chalcopyrite silver thioaluminate, aluminum vacancy (V_Al), in the growth that favours it most by r2SCAN with HSE06 band edges => defect formation energy with E_F halfway between the VBM and CBM 2.35 eV